| Formula | Symmetry | Case | Method | Cleaving energy [J/m2] |
|---|---|---|---|---|
| rhombohedral ThOI2 | R3m, no. 160 | 2D form, 4-layer stack | rVV10 | 0.3 |